Calculated properties

Calculations on orthorhombic K2NbVN4 (#51) with r2SCAN+rVV10 yield a cell volume V (Z = 2) of 249.0 Å³.
With GGA-PBE, we obtain for cubic Pb2YNbO6 (#225) a unit cell volume of 599.4 Å³ and a number of atoms in the cell of 40.
Calculations on hexagonal Sc2Ru3Si (#194) with r²SCAN yield a unit cell volume (12 atoms) of 190.0 Å³ and a volume per atom of 15.83 Å³.
Calculations on PbHgSeTe (P3m1) with r²SCAN yield a unit cell volume (4 atoms) of 148.8 Å³.
Calculations on tetragonal Hf2Ga (#140) with r²SCAN yield a unit cell volume of 235.0 Å³ and a number of formula units Z of 4.
With r²SCAN, we obtain for trigonal BaCo2O6 (#162) a cell volume V of 118.6 Å³ and a number of formula units Z of 1.
Calculations on orthorhombic Ba5Bi2O2 (#46) with r2SCAN+rVV10 yield a cell volume (Z = 4) of 1274 Å³.
With PET-OMat-S (machine-learned potential), we obtain for Ge2Si3 (R-3m) a conventional cell volume (hexagonal axes) of 648.9 Å³ and a number of atoms in the cell of 30.